Crystal  Symmetry  Method  Result
Na2HfTaO6  P4/mmm  PBEsol  conventional cell volume 129.9 Å³; number of formula units Z 1
IrNi3Ge2Si2  Pm  r2SCAN  unit cell volume 106.2 Å³; number of formula units Z 1
RaYBr5  C2/c  r2SCAN+rVV10  cell volume V 860.7 Å³; number of formula units Z 4; volume per atom 30.74 Å³
NbVC  Cmmm  PET-MAD-S 1.6 (machine-learned potential)  unit-cell volume (Z = 4) 151.5 Å³
Ti6TaRu7  R-3  r2SCAN  conventional cell volume (hexagonal axes) 613.6 Å³; number of atoms in the cell 42; volume per atom 14.61 Å³
KScGeCl6  P-31c  r2SCAN+rVV10  volume of the conventional unit cell 509.2 Å³; number of formula units Z 2
HfSi2GeO8  Cmm2  optB88-vdW  unit cell volume (24 atoms) 228.8 Å³; volume per atom 9.535 Å³
ThScPt2  Fm-3m  r2SCAN  unit-cell volume 340.0 Å³; number of formula units Z 4
CsRh3O6  Cmcm  r2SCAN  unit cell volume (40 atoms) 676.4 Å³
LiY3MgAs4  P2/m  r2SCAN+rVV10  unit-cell volume (18 atoms) 408.8 Å³
Mn2Ni  P4/nmm  PBEsol  unit-cell volume 62.18 Å³; number of atoms in the cell 6; volume per atom 10.36 Å³
Sc5FeAg4  P4/mmm  PET-OMat-S (machine-learned potential)  unit cell volume (Z = 1) 192.2 Å³
Ag2TaAsO6  P-1  PBEsol  cell volume (Z = 2) 287.3 Å³
AlB2P3  P3m1  PBEsol+D3(BJ)  volume of the conventional unit cell (6 atoms) 85.00 Å³
SrCa23Ti4O32  Cmmm  r2SCANh  unit-cell volume (120 atoms) 1678 Å³; volume per atom 13.98 Å³
GaSiTe  R-3m  r2SCAN+rVV10  volume of the conventional unit cell (hexagonal axes) 479.0 Å³; number of atoms in the cell 18
TiMo2Si6  C222  r2SCAN+SOC  volume of the unit cell 243.1 Å³; number of atoms in the cell 18
gallium fluoride  R-3c  PW91  volume of the unit cell (hexagonal axes) 299.1 Å³; number of formula units Z 6
AlP3N4  Pmm2  PBE+D3(BJ)  volume of the conventional unit cell 86.25 Å³; number of formula units Z 1; volume per atom 10.78 Å³
lanthanum oxybromide  P4/nmm  optB86b-vdW  unit cell volume 126.8 Å³; number of formula units Z 2; volume per atom 21.14 Å³
Y5Ag2Sb  I4/mcm  r2SCAN+rVV10  conventional cell volume 849.0 Å³; number of formula units Z 4
BaPbTi2O6  P4/mmm  PET-MAD-S 1.6 (machine-learned potential)  unit cell volume 124.3 Å³; number of atoms in the cell 10
Cd3Ga3Sb3SeS2  Cm  HSE06  unit cell volume 667.7 Å³; number of formula units Z 2
ThGeSiN4  I-4  r2SCAN  volume of the conventional unit cell 188.3 Å³; number of atoms in the cell 14